formula  space group  method  remark  result
Na3 Te4 V1  P-43m  r2SCAN+SOC  -  unit cell volume (8 atoms) 428.1 Å³
Bi2 Mg16 O19  Aem2  r2SCAN+U  -  unit cell volume 1535 Å³; number of formula units Z 4
F3 Na1 Ni1  Pm-3m  PBEsol  doubtful  unit cell volume 58.59 Å³; number of atoms in the cell 5
W2RuSi3  P21  r2SCAN  -  cell volume 1003 Å³; number of atoms in the cell 72
Hf3 O8 Zr1  C222  PET-OMat-S+D3(BJ) (machine-learned potential)  -  volume of the unit cell 337.8 Å³; number of formula units Z 2; volume per atom 14.07 Å³
dicobalt trioxide (Co<sub>2</sub>O<sub>3</sub>)  R-3  r2SCAN+U  -  conventional cell volume (hexagonal axes, 30 atoms) 271.8 Å³
In8 Mg1  I4/mmm  r2SCAN+rVV10  -  conventional cell volume 447.3 Å³; number of atoms in the cell 18
CuAu-type InGaP<sub>2</sub>  -  r2SCAN  -  volume of the conventional unit cell 92.13 Å³; number of formula units Z 1; volume per atom 23.03 Å³
tetragonal calcium titanium trioxide  -  HSE06  -  unit-cell volume 222.3 Å³; number of formula units Z 4
In1 Mn1 Si1  P-1  r2SCAN  -  unit cell volume (48 atoms) 825.1 Å³; volume per atom 17.19 Å³
Ba1 Cu1 Sn2  R-3m  MACE-MPA-0 (machine-learned potential)  -  cell volume V (hexagonal axes, 12 atoms) 344.7 Å³
Ga4 N3 P1  Pm  r2SCAN0  -  unit-cell volume 104.8 Å³; number of atoms in the cell 8
body-centered cubic wolfram  -  LDA  -  unit cell volume 30.80 Å³; number of atoms in the cell 2
Pt8 W1  I4/mmm  rev-vdW-DF2  -  volume of the unit cell 277.4 Å³; number of atoms in the cell 18
Mn2 O6 Sn1 Zr1  R3  MACE-MPA-0 (machine-learned potential)  -  volume of the unit cell (hexagonal axes, Z = 3) 383.4 Å³
Br2 Cs4 I3 Rb1  P4/mmm  PBE  -  unit cell volume (10 atoms) 461.8 Å³
Hf1 Re6 Zn2 Zr3  P3m1  r2SCAN  -  cell volume (36 atoms) 613.8 Å³; volume per atom 17.05 Å³
Bi1 Br1 Cl2  Cmcm  r2SCAN+D4  -  conventional cell volume (16 atoms) 503.2 Å³; volume per atom 31.45 Å³
orthorhombic zinc silicon nitride  -  PBE  -  unit cell volume 168.8 Å³; number of formula units Z 4
Cd1 Cu1 Mg1  P4/nmm  r2SCAN+SOC  -  unit-cell volume 104.0 Å³; number of formula units Z 2
O3 Rh1 Sc1  Cmcm  r2SCAN  -  cell volume V 201.4 Å³; number of formula units Z 4; volume per atom 10.07 Å³
L12 PdCu3  Pm-3m  r2SCAN  -  unit cell volume 49.72 Å³; number of atoms in the cell 4
Co1 Nb2 Si2  Immm  HISS  -  cell volume (10 atoms) 136.7 Å³; volume per atom 13.67 Å³
cadmium silicon diphosphide chalcopyrite  -  PBEsol  -  cell volume V 335.2 Å³; number of formula units Z 4
Cs1 O8 Pt1 S2  P-1  r2SCAN  -  unit cell volume 191.8 Å³; number of formula units Z 1
C2 Ga1 Pb1 Zr4  P-6m2  SG4  -  unit-cell volume (8 atoms) 138.8 Å³
Ba2 S3 Si1 Te1  Cc  PBEsol  -  unit-cell volume (Z = 4) 814.5 Å³
Dy1 O16 V4 Y3  C222  r2SCAN  -  cell volume 637.9 Å³; number of atoms in the cell 48; volume per atom 13.29 Å³
O6 S1 Sr3  Cmc2<sub>1</sub>  r2SCAN  -  cell volume V (40 atoms) 680.4 Å³
Cu1 Rh1 Te4  P2/m  r2SCAN+rVV10  -  unit cell volume (Z = 1) 149.1 Å³
LuIrGe  Pnma  r2SCAN  -  volume of the unit cell (12 atoms) 213.2 Å³; volume per atom 17.77 Å³
As1 Sb3 Se3 Te3  R3m  PBE+D3(BJ)  -  volume of the unit cell (hexagonal axes, Z = 3) 828.5 Å³